Q: What does DFT-PBEsol give for Ta4Nb2MoWCo4 (Amm2)?
A: The unit cell volume is 353.2 Å³ and the number of atoms in the cell is 24.

Task: estimate the SevenNet-0 (machine-learned potential) result for AgLiO (F4̄3m).
Answer: unit-cell volume 160.1 Å³ and number of atoms in the cell 12

Q: What does PET-MAD-S 1.6 (machine-learned potential) give for PtSnZn (F4̄3m)?
A: The unit cell volume (Z = 4) is 234.9 Å³.

Q: What does DFT-r2SCAN give for Au2InGa (C2/m)?
A: The unit cell volume is 166.9 Å³ and the number of atoms in the cell is 8.

Task: estimate the DFT-r2SCAN result for Cu6MoO8 (Pm-3).
Answer: conventional cell volume 160.3 Å³, number of atoms in the cell 15 and volume per atom 10.69 Å³

Task: estimate the DFT-r2SCAN result for Pt₄SbSn₃YZr₃ (P4̄3m).
Answer: unit cell volume (Z = 1) 265.8 Å³

Task: estimate the WC result for GaNbC2 (P63mc).
Answer: volume of the conventional unit cell (Z = 2) 106.8 Å³

Q: What does DFT-PBEsol give for AlAs₃GaIn₂N (Aem2)?
A: The unit-cell volume (32 atoms) is 693.1 Å³ and the volume per atom is 21.66 Å³.

Task: estimate the r²SCAN+rVV10 result for ordered chalcopyrite P₂SnZn.
Answer: cell volume V 357.6 Å³ and number of atoms in the cell 16

Task: estimate the r²SCANh result for Al₁₅As₃₂Ga₁₆In (I4̄2m).
Answer: conventional cell volume 2925 Å³ and number of atoms in the cell 128

Task: estimate the DFT-r2SCAN result for RhTl3 (Pnma).
Answer: volume of the conventional unit cell 383.4 Å³ and number of formula units Z 4

Task: estimate the DFT-r2SCAN result for CsLiO₂ (C2/c).
Answer: cell volume 318.4 Å³ and number of formula units Z 4

Task: estimate the AM05 result for H-phase CSTi₂.
Answer: volume of the conventional unit cell 96.40 Å³, number of formula units Z 2 and volume per atom 12.05 Å³

Task: estimate the r²SCAN+rVV10 result for PbS₂ (R3̄m).
Answer: unit cell volume (hexagonal axes) 653.1 Å³ and number of formula units Z 9

Task: estimate the r²SCAN+rVV10 result for Hf₂NiPtSi₂ (R3m).
Answer: unit-cell volume (hexagonal axes) 309.0 Å³ and number of formula units Z 3

Task: estimate the DFT-r2SCAN result for S₄Sc₂U (Cmcm).
Answer: volume of the conventional unit cell (Z = 4) 579.0 Å³

Q: What does r²SCAN+rVV10 give for MgSe (P2/m)?
A: The unit-cell volume (8 atoms) is 181.3 Å³.

Task: estimate the BEEF-vdW result for SSeZr (P3m1).
Answer: unit-cell volume 79.05 Å³, number of atoms in the cell 3 and volume per atom 26.35 Å³

Task: estimate the DFT-PBE result for AlInN₄Sc₂ (C2/m).
Answer: volume of the unit cell 178.8 Å³ and number of formula units Z 2

Task: estimate the DFT-r2SCAN result for CoLaSi₂ (Cmcm).
Answer: cell volume V 287.2 Å³, number of atoms in the cell 16 and volume per atom 17.95 Å³

Task: estimate the rev-vdW-DF2 result for cubic O₃Tl₂.
Answer: volume of the conventional unit cell 1223 Å³ and number of atoms in the cell 80

Q: What does SevenNet-l3i5 (machine-learned potential) give for KCO₂H (Cmcm)?
A: The unit cell volume (Z = 4) is 296.5 Å³.

Q: What does PET-OMat-S (machine-learned potential) give for Fe₆Ge₆Zr (P6/mmm) (remark: not the ground state)?
A: The unit cell volume is 179.8 Å³, the number of formula units Z is 1 and the volume per atom is 13.83 Å³.

Task: estimate the DFT-PBE result for As₃Ga₇N₄ (R3m).
Answer: volume of the unit cell (hexagonal axes, Z = 3) 692.7 Å³

Q: What does DFT (LDA) give for MoTa₃ (P4/mmm)?
A: The cell volume V is 66.19 Å³ and the number of atoms in the cell is 4.

Task: estimate the DFT-PBEsol result for cubic perovskite AlO₃Y.
Answer: unit cell volume (Z = 1) 49.66 Å³

Task: estimate the PET-OMat-S (machine-learned potential) result for Co₂Ti₃Zn (P4/mmm).
Answer: unit cell volume 83.93 Å³ and number of formula units Z 1

Task: estimate the r²SCAN+rVV10 result for C6H8N2O6 (P-1).
Answer: volume of the conventional unit cell 394.2 Å³ and number of formula units Z 2

Q: What does rev-vdW-DF2 give for NbSeTe (P2₁/m)?
A: The unit cell volume (6 atoms) is 143.8 Å³.

Task: estimate the r²SCAN+SOC result for V3Mo3Sb2 (R32).
Answer: cell volume (hexagonal axes, 24 atoms) 373.3 Å³

Q: What does DFT (LDA) give for HgTe (F4̄3m)?
A: The volume of the conventional unit cell (8 atoms) is 266.5 Å³ and the volume per atom is 33.31 Å³.

Q: What does DFT (LDA) give for Al₄CoPt₂ (R3̄m)?
A: The volume of the unit cell (hexagonal axes) is 299.4 Å³ and the number of formula units Z is 3.